Calculated properties

Q: What does r2SCAN shifted to the HSE06 gap + SOC give for PbThI6 (space group P-31c)?
A: The refractive index perpendicular to the c axis at 589 nm is 2.63 and the RI at 589 nm (along c) is 2.67.

Task: estimate the r2SCAN shifted to the HSE06 gap result for BiAlO3 (space group Pnma).
Answer: index of refraction for a-polarized light (589 nm) 2.48, index of refraction along b at a wavelength of 589 nm 2.52 and RI at 589 nm (along c) 2.51

Task: estimate the r2SCAN shifted to the HSE06 gap result for LiMgRhO4 (space group Imma).
Answer: index of refraction for a-polarized light (589 nm) 2.41, index of refraction along b at a wavelength of 589 nm 2.79 and RI at 589 nm (along c) 3.46

Q: What does r2SCAN+rVV10 shifted to the HSE06 gap give for C18H20MnN4O6S2 (space group P-1)?
A: The refractive index at 589 nm in a direction 47° from the a axis is 1.66, the refractive index (589 nm, 39° from c) is 1.79 and the refractive index for 589 nm light polarised at an angle of 30° to the b-axis is 2.27.

Q: What does r2SCAN+U shifted to the HSE06 gap give for InCrTaO6 (space group P4_2nm)?
A: The refractive index perpendicular to the c axis at 589 nm is 2.85 and the RI at 589 nm (along c) is 2.60.

Task: estimate the r2SCAN+U+rVV10 shifted to the HSE06 gap result for TlVI4 (space group P-1).
Answer: refractive index (589 nm, 30° from c) 1.78, refractive index at 589 nm in a direction 37° from the a axis 2.27 and refractive index for 589 nm light polarised at an angle of 37° to the b-axis 2.37

Q: What does r2SCAN shifted to the HSE06 gap give for Li6Ir2O7 (space group P-1)?
A: The refractive index for 589 nm light polarised at an angle of 28° to the b-axis is 1.89, the refractive index at 589 nm in a direction 45° from the a axis is 2.15 and the refractive index at 589 nm in a direction 46° from the a axis is 2.67.

Q: What does r2SCAN+rVV10 shifted to the HSE06 gap give for ordered Rb0.5K0.5SnSb (space group P3m1)?
A: The refractive index perpendicular to the c axis at 589 nm is 4.59 and the RI at 589 nm (along c) is 3.23.

Q: What does r2SCAN shifted to the HSE06 gap give for discandium trisulfide (Sc2S3) (space group C2/c)?
A: The index of refraction along b at a wavelength of 589 nm is 2.92, the n (λ = 589 nm, E nearly ⊥ bc) is 2.96 and the refractive index (589 nm, 9° from c) is 3.01.

Q: What does r2SCAN shifted to the HSE06 gap give for Ag2Nb4O11 (space group R-3c)?
A: The refractive index perpendicular to the c axis at 589 nm is 2.45 and the RI at 589 nm (along c) is 2.61.

Q: What does r2SCAN+U+rVV10 shifted to the HSE06 gap give for BeFe2Br8 (space group P1)?
A: The refractive index (589 nm, 19° from c) is 2.00, the refractive index at 589 nm in a direction 39° from the a axis is 2.12 and the refractive index for 589 nm light polarised at an angle of 29° to the b-axis is 2.20.

Task: estimate the r2SCAN+rVV10 shifted to the HSE06 gap result for PtC10N2H8Cl2F2 (space group P-1).
Answer: refractive index at 589 nm in a direction 12° from the a axis 1.67, refractive index for 589 nm light polarised at an angle of 27° to the b-axis 1.95 and refractive index (589 nm, 62° from c) 2.04

Q: What does r2SCAN+rVV10 shifted to the HSE06 gap give for ordered LiSn0.5Ge0.5Se2 (space group Cm)?
A: The refractive index (589 nm, 63° from c) is 3.00, the refractive index at 589 nm in a direction 24° from the a axis is 3.17 and the index of refraction along b at a wavelength of 589 nm is 3.75.

Task: estimate the r2SCAN+rVV10 shifted to the HSE06 gap result for CsSnI2Br perovskite (space group P4/mmm).
Answer: refractive index perpendicular to the c axis at 589 nm 2.79 and RI at 589 nm (along c) 2.74

Q: What does r2SCAN+rVV10 shifted to the HSE06 gap give for Na2Ca3Cl8 (space group C2/m)?
A: The n (λ = 589 nm, E nearly ⊥ bc) is 1.63, the refractive index (589 nm, 7° from c) is 1.64 and the index of refraction along b at a wavelength of 589 nm is 1.64.

Q: What does r2SCAN shifted to the HSE06 gap give for ordered Ba0.75Ca0.25O (space group Amm2)?
A: The index of refraction for a-polarized light (589 nm) is 1.94, the index of refraction along b at a wavelength of 589 nm is 1.94 and the RI at 589 nm (along c) is 1.93.

Task: estimate the r2SCAN+rVV10 shifted to the HSE06 gap result for Zn2MnTe3 (space group P3m1).
Answer: refractive index perpendicular to the c axis at 589 nm 2.96 and RI at 589 nm (along c) 2.92

Task: estimate the r2SCAN shifted to the HSE06 gap result for ordered Rb1.5Li0.5CrO4 (space group P-3m1).
Answer: refractive index perpendicular to the c axis at 589 nm 1.92 and RI at 589 nm (along c) 1.95

Task: estimate the r2SCAN+U shifted to the HSE06 gap result for Co3OF5 (space group Amm2).
Answer: index of refraction for a-polarized light (589 nm) 1.78, index of refraction along b at a wavelength of 589 nm 1.63 and RI at 589 nm (along c) 2.26

Task: estimate the r2SCAN+rVV10 shifted to the HSE06 gap result for C4H4N6 (space group Fdd2).
Answer: index of refraction for a-polarized light (589 nm) 1.63, index of refraction along b at a wavelength of 589 nm 1.92 and RI at 589 nm (along c) 1.74

Task: estimate the r2SCAN shifted to the HSE06 gap result for MgPdCm2O6 (space group P21/c).
Answer: refractive index at 589 nm in a direction 59° from the a axis 2.46, refractive index (589 nm, 24° from c) 2.47 and index of refraction along b at a wavelength of 589 nm 2.50

Task: estimate the r2SCAN shifted to the HSE06 gap result for BiTaW2O10 (space group Amm2).
Answer: index of refraction for a-polarized light (589 nm) 2.63, index of refraction along b at a wavelength of 589 nm 2.57 and RI at 589 nm (along c) 2.34

Q: What does r2SCAN+rVV10 shifted to the HSE06 gap give for CsRbGeTeS2 (space group C2/m)?
A: The index of refraction along b at a wavelength of 589 nm is 1.99, the refractive index (589 nm, 16° from c) is 2.13 and the refractive index at 589 nm in a direction 23° from the a axis is 2.28.

Task: estimate the r2SCAN+rVV10 shifted to the HSE06 gap result for KLaTe2 (space group R-3m).
Answer: refractive index perpendicular to the c axis at 589 nm 2.79 and RI at 589 nm (along c) 2.53

Task: estimate the r2SCAN shifted to the HSE06 gap result for Sr3ErRhO6 (space group R-3c).
Answer: refractive index perpendicular to the c axis at 589 nm 2.03 and RI at 589 nm (along c) 2.16

Task: estimate the r2SCAN shifted to the HSE06 gap result for Sr2CdWO6 (space group P2_1/c).
Answer: refractive index (589 nm, 8° from c) 2.11, n (λ = 589 nm, E nearly ⊥ bc) 2.12 and index of refraction along b at a wavelength of 589 nm 2.13

Task: estimate the r2SCAN shifted to the HSE06 gap result for ScGeTaO6 (space group P4_2nm).
Answer: refractive index perpendicular to the c axis at 589 nm 2.07 and RI at 589 nm (along c) 2.17

Task: estimate the r2SCAN shifted to the HSE06 gap result for CsGeON (space group Pca2_1).
Answer: index of refraction for a-polarized light (589 nm) 1.91, index of refraction along b at a wavelength of 589 nm 1.90 and RI at 589 nm (along c) 1.95

Q: What does r2SCAN shifted to the HSE06 gap give for CuMg14ZnO16 (space group Pmmm)?
A: The index of refraction for a-polarized light (589 nm) is 1.94, the index of refraction along b at a wavelength of 589 nm is 1.77 and the RI at 589 nm (along c) is 1.70.

Task: estimate the r2SCAN+rVV10 shifted to the HSE06 gap result for C8H12Cl4N4S2Zn (space group P-1).
Answer: refractive index for 589 nm light polarised at an angle of 7° to the b-axis 1.71, refractive index (589 nm, 43° from c) 1.85 and refractive index at 589 nm in a direction 40° from the a axis 1.91

Q: What does r2SCAN shifted to the HSE06 gap give for YbBi2O4I (space group P4/mmm)?
A: The refractive index perpendicular to the c axis at 589 nm is 2.42 and the RI at 589 nm (along c) is 2.34.

Q: What does r2SCAN+rVV10 shifted to the HSE06 gap give for HgZrSe2 (space group R-3m)?
A: The refractive index perpendicular to the c axis at 589 nm is 4.72 and the RI at 589 nm (along c) is 2.88.